At the r2SCAN level, Li2AgTcF8 (space group Cmmm, orthorhombic) shows a hole mass (along b) of 20 m_e and a hole mass (along a) of 20 m_e.